DFT results

Within Boltzmann equation in the hybrid HSE06, BeCdGe2P4 [#82] is found to have a wave-like tunneling fraction of κL at 300 K from the Boltzmann transport equation with HSE06 of 0.26 %, a κL,max/κL,min at 300 K (HSE06, BTE) of 1.17, a lattice contribution to the thermal conductivity at 300 K, minimized over direction (Boltzmann equation, HSE06 hybrid functional) of 19.40 W m-1 K-1, a mean relative phonon linewidth at 300 K (BTE, HSE06) of 0.44 % and a κl,avg (HSE06, T = 300 K) of 21.5 W m-1 K-1.

A (100)-oriented surface of Hf7O16Zr [#2] (outermost layer 2 O, subsurface 2 O and Hf2O2, from the bulk band edges) was studied in DFT (r2SCAN), where its CBM depth below vacuum equals 1.85 eV.

AlFK2O2 [#164] was studied in DFT (r2SCAN), where its volume equals 12.7 Å³/atom.

Al4Pt3SiSr2 [#115] was studied in DFT (r2SCAN), where its average Bader volume of Sr equals 17.7 Å3, its average Bader volume of Pt equals 34.4 Å3, its average Bader volume of Al equals 8.3 Å3 and its average Bader volume of Si equals 25.4 Å3.

tetragonal Ta3B2(100) on cubic CdTe(110) was studied in r²SCAN+rVV10 with HSE06 band edges (remark: this method failed a lab check: a barrier's change between two metals on one substrate), where its electron injection barrier equals 0.34 eV and its hole injection barrier equals 0.95 eV.

FeRh9Zn2 [#123] was studied in r²SCAN+SOC, where its spin magnetization μ₀M equals 0.33 T.

Within r²SCAN+rVV10, Cl2FeMnY2 [#156] is found to have a mean Bader charge on yttrium atoms of 1.78 e, a mean Bader charge on manganese atoms of -0.78 e, a mean Bader charge on iron atoms of -1.19 e and a mean Bader charge on chlorine atoms of -0.79 e.

La4S2TeSeH4 [C2/m] (+1.6% biaxial strain in the (001) plane) was studied in DFT-PBEsol, where its static dielectric constant ε0 equals 15.7.

Within SevenNet-l3i5 (machine-learned potential), NiV [#65] (on the lattice of VRh) is found to have a lowest optical phonon frequency at Γ (imaginary shown as negative) of -59.93 1/cm.

Within DFT-PBEsol, Cd5SSe3Te [#160] is found to have a lowest optical phonon frequency at Γ (imaginary shown as negative) of 21.67 1/cm, a lattice thermal conductivity at 300 K, averaged over x, y and z of 4.390 W m-1 K-1, a lattice contribution to the thermal conductivity normal to the c axis at 300 K of 4.674 W m-1 K-1 and an average lattice thermal conductivity of the isotopically pure crystal at 300 K of 4.457 W m-1 K-1.

Within r²SCAN+rVV10 with HSE06 band edges, the orthorhombic Sb2Se3(100)/orthorhombic CoAsS(010) heterojunction is found to have a VBO (Sb2Se3 relative to CoAsS) of 0.15 eV and a CBO (Sb2Se3 relative to CoAsS) of -0.29 eV.

Within r²SCAN+rVV10, 2H-I2Pb [#164] (at 300 K) is found to have a cutoff frequency for 50% of the phonon heat transport of 22 1/cm and a cutoff frequency for 90% of the phonon heat transport of 80 1/cm.

Within r²SCAN+rVV10, a (011)-oriented surface of Al4BaSe7 [#7] (outermost layer Al, subsurface Al and Se and, on the other side, outermost layer BaSe, subsurface Al) is found to have a mean E_surf of 0.67 J m-2 and an isotropic part of the mean tensile surface stress of 0.2 N/m.

Within PET-OMat-S (machine-learned potential), Rh3Pt [I4/mmm] is found to have a volume of 14.4 Å³/atom.

Within DFT (r2SCAN), C2SSnZr4 [#187] is found to have a C 2p orbital occupancy per atom of 3.3, a centre of gravity of the occupied C 2p states with respect to the Fermi energy of -3.50 eV, a S 3p orbital occupancy per atom of 4.6 and a centre of gravity of the occupied S 3p states with respect to the Fermi energy of -5.22 eV.

Br12CsHg4Rb3 [#155] was studied in r²SCAN+rVV10, where its electric field gradient Vzz at Cs equals -0.04 ×10²¹ V/m², its η of the EFG at Cs equals 0.00, its magnitude of CQ(Cs) equals 0.0034 MHz, its maximum cesium nuclear quadrupole resonance (NQR) frequency equals 0.0007 MHz, its electric field gradient Vzz at Rb equals -1.06 ×10²¹ V/m² and its η of the EFG at Rb equals 0.68.

Within DFT (r2SCAN), CuNi [#164] is found to have a volume scaling exponent of the magnetic moment of 1.04 and a B of 186 GPa.

AuLi4 [#139] was studied in DFT-PBEsol (remark: without LO-TO splitting), where its highest-frequency Γ mode without LO–TO splitting equals 415 1/cm.

Within r²SCAN+rVV10, a self-localized hole in Ag2BaSe4Sn [#23] (remark: no self-trapped carrier was found) is found to have a self-trapping energy of 0.00 eV.

Within DFT (r2SCAN), Ba2CuGa6Rh [#166] is found to have a g(EF) of 0.41 per eV per atom.

Within hybrid DFT (HSE06), LaNaO6SrZn3 [#1] is found to have a theoretical minimum direct energy gap of 4.01 eV.

Within r²SCAN+rVV10, P-3m1 PtSe2(0001) on C2/c Nb2O5(100), fit 2 (remark: this method failed a lab check: work of separation) is found to have a work per unit area to separate the interface into two free surfaces of 0.325 J m-2.

CrCo7 [P4/mmm] (-3% biaxial strain in the (001) plane) was studied in MEAM (force field), where its E_strain equals 18.53 meV per atom and its average in-plane stress (tensile positive) equals -9.230 GPa.

Ag2GeK2Se4 [#70] was studied in r²SCAN+rVV10, where its electric field gradient Vzz at K equals -1.70 ×10²¹ V/m², its η of the EFG at K equals 0.44, its magnitude of CQ(K) equals 2.47 MHz, its maximum potassium nuclear quadrupole resonance (NQR) frequency equals 1.28 MHz, its electric field gradient Vzz at Ag equals -18.3 ×10²¹ V/m² and its η of the EFG at Ag equals 0.30.

Cr2InS3Sc6 [#12] was studied in DFT (r2SCAN) (remark: not the ground state), where its E_f equals -1.00 eV per atom.

Within DFT (r2SCAN), Ce5Mg41 [#87] is found to have a net spin moment of 0.13 μB/atom.

A (21-2)-oriented surface of Bi2O7Y2 [#4] was studied in DFT (r2SCAN) (remark: may be polar), where its specific surface energy equals 0.83 J m-2.

Free carriers (electrons) in N12P6SeZn4 [#217] was studied in r²SCAN+SOC, where its maximum PF/τ at 300 K with a Seebeck coefficient of at least 100 μV/K in magnitude equals 3.5 ×10¹⁰ W/(m K² s) and its maximum PF/τ at 600 K with a Seebeck coefficient of at least 100 μV/K in magnitude equals 13 ×10¹⁰ W/(m K² s).

Within DFT (r2SCAN), CaRh3SnSi [P-6m2] is found to have a bulk modulus B of 139 GPa.

PoS5Tl12 [#12] was studied in r²SCAN+rVV10, where its E_f equals -0.36 eV per atom.

AlN3Sc2 [#139] (+0.75% uniaxial strain along [001]) was studied in GAM (remark: without LO-TO splitting), where its highest-frequency Γ mode without LO–TO splitting equals 675 1/cm.

Within r²SCAN+U, 2H delafossite CrCuO2 is found to have a r2SCAN+U full-QHA orientation-averaged linear expansion coefficient αL(300 K) of 5.0 ppm/°C, a r²SCAN+U fraction of the positive part of CTE(300 K) compensated by modes with γi < 0 of 5 %, a minimum directional thermal expansion coefficient at 300 K (r2SCAN+U) of 0.6 ppm/°C and a maximum directional thermal expansion coefficient at 300 K (r2SCAN+U) of 7.0 ppm/°C.